Computed values

Q: What does DFT (r2SCAN) give for tetragonal PdRuSrAs₂ (I-4m2)?
A: The CIELAB lightness is 71, the CIELAB a* is -3, the color parameter b* is 7 and the CIELAB chroma C* is 8.

Task: estimate the SCAN0 result for trigonal PtNiO₄ (P-3m1) (under uniaxial strain of -2% in the [0001] direction).
Answer: calculated band-gap energy 2.18 eV

Task: estimate the DFT (r2SCAN) result for tetragonal NiYSi (I4₁md).
Answer: Drude plasma frequency 4.10 eV, √⟨v_F²⟩ 4.35 ×10⁵ m/s, ρλ 13.2 ×10⁻¹⁶ Ω m², minimum unscreened plasma frequency 3.92 eV, largest principal value of ω_p 4.18 eV and figure of merit ρλ along the optimal transport axis 11.9 ×10⁻¹⁶ Ω m²

Q: What does HSE06 + spin-orbit coupling give for the GaN/In₀.₁₂₅Al₀.₇₅Ga₀.₁₂₅N heterojunction on a (0001) GaN substrate (remark: this method failed a lab check: barrier for holes)?
A: The valence-band edge of GaN above that of In₀.₁₂₅Al₀.₇₅Ga₀.₁₂₅N is 0.368 eV.

Task: estimate the r2SCAN+rVV10 result for cubic Ta (111)/trigonal Mg₄Ta₂O₉ (0001).
Answer: shortest distance across the interface 2.12 angstrom and interface dipole (ID) 2.06 eV

Task: estimate the hybrid DFT (HSE06) result for hexagonal PdNbSi (P6₃/mmc).
Answer: B_0 208 GPa

Q: What does DFT (r2SCAN) give for MgZn4Se5 (I-4)?
A: The net magnetization is 0.00 μB/atom.

Task: estimate the r2SCAN+U result for orthorhombic MoUO₅ (Pcca) (at a temperature of 300 K).
Answer: κ_lat (a axis) 6.6 W m⁻¹ K⁻¹, lattice thermal conductivity along [010] 9.6 W m⁻¹ K⁻¹ and κ_L,c 5.1 W m⁻¹ K⁻¹

Q: What does rVV10 give for W4Te5Se3 (Cm)?
A: The B_0 is 43 GPa.

Q: What does r2SCAN+rVV10 and HSE06 give for orthorhombic C₆H₈MnO₄S₂ (P2₁2₁2)?
A: The elastic constant C44 is 12.1 GPa, the elastic constant C55 is 14.4 GPa and the elastic constant C66 is 16.9 GPa.

Q: What does r2SCAN+rVV10 give for Rb2SnAs2S6 (P-3)?
A: The E_above_hull is 0.0 meV per atom, the cohesive energy of the solid is 3.45 eV atom⁻¹, the mass per unit volume is 3.59 g/cm3 and the heat of formation with spin-orbit effects included is -0.748 eV atom⁻¹.

Q: What does DFT (r2SCAN) give for the H–Si complex (Hᵢ–Si_C) in 4H-SiC (P6₃mc)?
A: The metastable (0/1+) thermodynamic transition level above the valence band edge is 1.72 eV and the metastable (1-/0) thermodynamic transition level above the valence band edge is 1.20 eV.

Q: What does DFT (PBEsol) give for PtPdSi2 (Pmc21)?
A: The density of states within about 0.2 eV of the Fermi energy is 0.241 states/eV per atom.

Q: What does diffusion Monte Carlo on cohesion (with LDA's fixed nodes, against r2SCAN) give for rhombohedral Mg₃TeO₆ (R-3)?
A: The DMC correction to E_coh is -0.18 eV atom⁻¹.

Q: What does r2SCAN+rVV10 give for I-42d CuAlS2(110) on I-42d CuGaS2(110)?
A: The interface separation energy is 1.49 J/m², the shortest distance across the interface is 2.26 angstrom and the interface dipole (ID) is 0.0873 eV.

Task: estimate the DFT (r2SCAN) result for tetragonal Sn₁₆Ir₄Ba₃ (I4/mmm).
Answer: calculated band-gap energy 0.00 eV